Computed values

Q: What does DFT (r2SCAN) give for NbVC2 (Pmmn) (2/2 SL)?
A: The mean interatomic distance between vanadium and its 6 nearest neighbouring atoms is 2.134 Å.